{"compound": "H4 Mg2 Pd1", "space_group": "I4/mmm, tetragonal", "method": "DFT (LDA)", "average DOS within approximately ±0.2 eV of the Fermi level [states/eV per atom]": 0.129}
{"compound": "Ba1 La1 Te2(112̄0)", "space_group": "R3̄m, rhombohedral", "system": "slab thickness = 7.0 Å", "method": "DFT-r2SCAN", "average DOS within approximately ±0.2 eV of the Fermi level [states/eV per atom]": 0.507}
{"compound": "Ag1 Au2 Y1", "space_group": "P4/mmm, tetragonal", "method": "DFT-PBEsol", "average DOS within approximately ±0.2 eV of the Fermi level [states/eV per atom]": 0.610, "Fermi velocity averaged over the Fermi surface [10⁵ m/s]": 5.721, "polycrystalline shear modulus in the Voigt-Reuss-Hill approximation [GPa]": 22.44, "Young's modulus E in the Hill approximation [GPa]": 62.92, "elastic tensor component C11 [GPa]": 133.8, "elastic tensor component C12 [GPa]": 87.32}
{"compound": "Au1 Pt2", "space_group": "Fd3̄m, cubic", "method": "DFT (LDA)", "average DOS within approximately ±0.2 eV of the Fermi level [states/eV per atom]": 0.530}